Simulation summary

According to r2SCAN, barium nickel platinum germanide (BaNiPtGe2) [I-4m2, #119] has a Ba 5p orbital occupancy per atom of 6.0, an occupied Ba 5p band center relative to the Fermi level of -13.78 eV, a Ni 3d orbital occupancy per atom of 8.9, an occupied Ni 3d band center relative to the Fermi level of -1.87 eV, a Pt 5d orbital occupancy per atom of 9.0 and an occupied Pt 5d band center relative to the Fermi level of -4.01 eV. At the r2SCAN level, RbGe3TaO9 [P-6c2, #188] shows a Ta 5d orbital occupancy per atom of 2.3, an occupied Ta 5d band center relative to the valence band maximum of -3.50 eV, an O 2p orbital occupancy per atom of 5.0 and an occupied O 2p band center relative to the valence band maximum of -2.21 eV. According to r²SCAN+U, copper zinc cobalt fluoride (CuZnCoF6) [C2/c, #15] has a F 2p orbital occupancy per atom of 5.7 and an occupied F 2p band center relative to the valence band maximum of -4.30 eV. At the r²SCAN+rVV10 level, NiPtBi4 [P2/m] shows a Bi 6p orbital occupancy per atom of 3.1 and an occupied Bi 6p band center relative to the Fermi level of -2.91 eV. According to r2SCAN, copper germanide (Cu5Ge) [R32, #155] has a Cu 3d orbital occupancy per atom of 9.8, an occupied Cu 3d band center relative to the Fermi level of -3.32 eV, a Ge 4s orbital occupancy per atom of 1.6, an occupied Ge 4s band center relative to the Fermi level of -9.36 eV, a Ge 4p orbital occupancy per atom of 3.4 and an occupied Ge 4p band center relative to the Fermi level of -4.59 eV. At the r²SCAN+rVV10 level, Ag8GeTe6 [P1] shows an Ag 4d orbital occupancy per atom of 9.9, an occupied Ag 4d band center relative to the valence band maximum of -4.33 eV, a Ge 4s orbital occupancy per atom of 1.4, an occupied Ge 4s band center relative to the valence band maximum of -9.85 eV, a Ge 4p orbital occupancy per atom of 2.5 and a Te 5s orbital occupancy per atom of 1.8. According to r2SCAN, yttrium zirconium silicide (YZr2Si2) [P4/mbm, #127] has an Y 4d orbital occupancy per atom of 2.2, an occupied Y 4d band center relative to the Fermi level of -1.62 eV, a Zr 4d orbital occupancy per atom of 3.2, an occupied Zr 4d band center relative to the Fermi level of -1.71 eV, a Si 3p orbital occupancy per atom of 3.0 and an occupied Si 3p band center relative to the Fermi level of -2.78 eV. According to r²SCAN+U+rVV10, cesium calcium cobalt chloride (CsCaCo2Cl8) [P-1, #2] has a Cs 5p orbital occupancy per atom of 6.0, an occupied Cs 5p band center relative to the valence band maximum of -6.20 eV, a Co 3d orbital occupancy per atom of 7.1, an occupied Co 3d band center relative to the valence band maximum of -3.56 eV, a Cl 3p orbital occupancy per atom of 5.6 and an occupied Cl 3p band center relative to the valence band maximum of -1.82 eV. According to r2SCAN, lanthanum scandium iridium antimonide (La2ScIr4Sb3) [P-4m2, #115] has a La 5d orbital occupancy per atom of 2.2, an occupied La 5d band center relative to the Fermi level of -2.70 eV, a La 4f orbital occupancy per atom of 0.2, an occupied La 4f band center relative to the Fermi level of -1.88 eV, a Sc 3d orbital occupancy per atom of 1.8 and an occupied Sc 3d band center relative to the Fermi level of -2.49 eV. At the r²SCAN+rVV10 level, thorium aluminum selenide (Th2Al2Se) [R-3m, #166] shows a Th 6d orbital occupancy per atom of 2.9, an occupied Th 6d band center relative to the Fermi level of -2.62 eV, a Th 5f orbital occupancy per atom of 0.4, an occupied Th 5f band center relative to the Fermi level of -1.78 eV, an Al 3p orbital occupancy per atom of 2.2 and an occupied Al 3p band center relative to the Fermi level of -2.72 eV. According to r²SCAN+U, Tl2HgUI6 [P1] has a Tl 6s orbital occupancy per atom of 2.0, an occupied Tl 6s band center relative to the valence band maximum of -3.88 eV, a Tl 6p orbital occupancy per atom of 0.9, a Hg 5d orbital occupancy per atom of 10, an occupied Hg 5d band center relative to the valence band maximum of -4.52 eV and a U 6d orbital occupancy per atom of 2.4. At the r2SCAN level, Fr3PdF5 [P4/mbm] shows a Pd 4d orbital occupancy per atom of 8.4, an occupied Pd 4d band center relative to the valence band maximum of -1.07 eV, a F 2p orbital occupancy per atom of 5.7 and an occupied F 2p band center relative to the valence band maximum of -2.79 eV. According to r2SCAN, ytterbium nickel silicide (Yb3Ni6Si2) [Im-3m, #229] has an Yb 5d orbital occupancy per atom of 2.2, an occupied Yb 5d band center relative to the Fermi level of -3.07 eV, an Yb 4f orbital occupancy per atom of 13.6, an occupied Yb 4f band center relative to the Fermi level of -0.75 eV, a Ni 3d orbital occupancy per atom of 8.9 and an occupied Ni 3d band center relative to the Fermi level of -2.01 eV. At the r2SCAN level, SrZnAl3 intermetallic [I-4m2, #119] shows a Zn 3d orbital occupancy per atom of 9.9, an occupied Zn 3d band center relative to the Fermi level of -7.47 eV, an Al 3p orbital occupancy per atom of 2.7 and an occupied Al 3p band center relative to the Fermi level of -2.69 eV. According to r2SCAN, ScRuPdZn intermetallic [Pmmm, #47] has a Sc 3d orbital occupancy per atom of 1.9, an occupied Sc 3d band center relative to the Fermi level of -2.47 eV, a Ru 4d orbital occupancy per atom of 7.7, an occupied Ru 4d band center relative to the Fermi level of -1.68 eV, a Pd 4d orbital occupancy per atom of 9.4 and an occupied Pd 4d band center relative to the Fermi level of -3.44 eV. At the r2SCAN level, YSc2Cu2Ga2 intermetallic [R-3m, #166] shows an Y 4d orbital occupancy per atom of 1.9, an occupied Y 4d band center relative to the Fermi level of -2.28 eV, a Sc 3d orbital occupancy per atom of 1.9, an occupied Sc 3d band center relative to the Fermi level of -1.58 eV, a Cu 3d orbital occupancy per atom of 9.7 and an occupied Cu 3d band center relative to the Fermi level of -3.28 eV. At the r2SCAN level, Mg8CoGa2 [C2/m] shows a Co 3d orbital occupancy per atom of 8.0, an occupied Co 3d band center relative to the Fermi level of -2.16 eV, a Ga 4s orbital occupancy per atom of 1.7, an occupied Ga 4s band center relative to the Fermi level of -6.37 eV, a Ga 4p orbital occupancy per atom of 3.8 and an occupied Ga 4p band center relative to the Fermi level of -2.42 eV. According to r2SCAN, Bi2Ta6O19 [P63/mcm] has an O 2p orbital occupancy per atom of 4.9 and an occupied O 2p band center relative to the Fermi level of -3.40 eV. At the r2SCAN level, In2Sn intermetallic [I4/mmm, #139] shows a Sn 5p orbital occupancy per atom of 2.3 and an occupied Sn 5p band center relative to the Fermi level of -3.16 eV. At the r2SCAN level, barium aluminum tin germanide (Ba3Al2SnGe) [Imm2, #44] shows a Sn 5p orbital occupancy per atom of 3.7, an occupied Sn 5p band center relative to the Fermi level of -1.77 eV, a Ge 4s orbital occupancy per atom of 1.5, an occupied Ge 4s band center relative to the Fermi level of -8.09 eV, a Ge 4p orbital occupancy per atom of 3.7 and an occupied Ge 4p band center relative to the Fermi level of -1.74 eV. According to r2SCAN, ScZrPdPt [F-43m] has a Pt 5d orbital occupancy per atom of 8.9 and an occupied Pt 5d band center relative to the Fermi level of -4.10 eV. According to r²SCAN+rVV10, silver niobium telluride (AgNb2Te4) [Pm, #6] has an Ag 4d orbital occupancy per atom of 9.9, an occupied Ag 4d band center relative to the Fermi level of -4.31 eV, a Nb 4d orbital occupancy per atom of 4.3, an occupied Nb 4d band center relative to the Fermi level of -2.09 eV, a Te 5s orbital occupancy per atom of 1.8 and an occupied Te 5s band center relative to the Fermi level of -11.31 eV. At the r²SCAN+U level, Ba3Fe2ZrO8 [P-3m1] shows a Ba 5p orbital occupancy per atom of 5.9, an occupied Ba 5p band center relative to the valence band maximum of -11.06 eV, a Fe 3d orbital occupancy per atom of 5.8, an occupied Fe 3d band center relative to the valence band maximum of -4.77 eV, a Zr 4d orbital occupancy per atom of 1.9 and an occupied Zr 4d band center relative to the valence band maximum of -3.31 eV. According to r2SCAN, lanthanum manganese platinum boride (La2MnPt6B) [R-3m, #166] has a La 5d orbital occupancy per atom of 2.1, an occupied La 5d band center relative to the Fermi level of -3.18 eV, a La 4f orbital occupancy per atom of 0.2, an occupied La 4f band center relative to the Fermi level of -2.57 eV, a Mn 3d orbital occupancy per atom of 5.4 and an occupied Mn 3d band center relative to the Fermi level of -3.15 eV. According to r²SCAN+rVV10, CsUPo2 [P6_3/mmc, #194] has a Cs 5p orbital occupancy per atom of 6.0, an occupied Cs 5p band center relative to the valence band maximum of -9.86 eV, a U 6d orbital occupancy per atom of 1.9, an occupied U 6d band center relative to the valence band maximum of -3.24 eV, a U 5f orbital occupancy per atom of 3.2 and an occupied U 5f band center relative to the valence band maximum of -0.24 eV. According to r2SCAN, monoclinic soda ash has a C 2p orbital occupancy per atom of 1.4, an occupied C 2p band center relative to the valence band maximum of -6.08 eV, an O 2p orbital occupancy per atom of 4.9 and an occupied O 2p band center relative to the valence band maximum of -3.15 eV. According to r2SCAN, gadolinium cobalt germanide (Gd2Co3Ge5) [C2/c, #15] has a Ge 4s orbital occupancy per atom of 1.4, an occupied Ge 4s band center relative to the Fermi level of -9.07 eV, a Ge 4p orbital occupancy per atom of 2.8 and an occupied Ge 4p band center relative to the Fermi level of -3.64 eV. At the r2SCAN level, NaBi5Ta4O18 [Cm] shows a Bi 6s orbital occupancy per atom of 1.8, an occupied Bi 6s band center relative to the valence band maximum of -7.85 eV, a Bi 6p orbital occupancy per atom of 1.3, an occupied Bi 6p band center relative to the valence band maximum of -3.34 eV, a Ta 5d orbital occupancy per atom of 2.3 and an occupied Ta 5d band center relative to the valence band maximum of -3.80 eV. At the r2SCAN level, La2In8Ga [P4/mmm] shows a La 5d orbital occupancy per atom of 2.4, an occupied La 5d band center relative to the Fermi level of -2.31 eV, a La 4f orbital occupancy per atom of 0.2, an occupied La 4f band center relative to the Fermi level of -1.15 eV, an In 5s orbital occupancy per atom of 1.2 and an occupied In 5s band center relative to the Fermi level of -5.11 eV. At the r²SCAN+rVV10 level, defect chalcopyrite cadmium indium telluride [I-4, #82] shows a Cd 4d orbital occupancy per atom of 10, an occupied Cd 4d band center relative to the valence band maximum of -8.33 eV, an In 5s orbital occupancy per atom of 1.1, an occupied In 5s band center relative to the valence band maximum of -5.88 eV, an In 5p orbital occupancy per atom of 1.8 and a Te 5s orbital occupancy per atom of 1.8. According to r2SCAN, Zr2Ti5Co2Pd intermetallic [P4/mbm, #127] has a Zr 4d orbital occupancy per atom of 3.2, an occupied Zr 4d band center relative to the Fermi level of -1.54 eV, a Ti 3d orbital occupancy per atom of 2.9, an occupied Ti 3d band center relative to the Fermi level of -1.70 eV, a Co 3d orbital occupancy per atom of 7.9 and an occupied Co 3d band center relative to the Fermi level of -2.35 eV. At the r2SCAN level, scandium iridium germanide (Sc6Ir5Ge) [Immm, #71] shows a Sc 3d orbital occupancy per atom of 1.9, an occupied Sc 3d band center relative to the Fermi level of -2.98 eV, an Ir 5d orbital occupancy per atom of 8.1, an occupied Ir 5d band center relative to the Fermi level of -3.11 eV, a Ge 4s orbital occupancy per atom of 1.5 and an occupied Ge 4s band center relative to the Fermi level of -9.26 eV.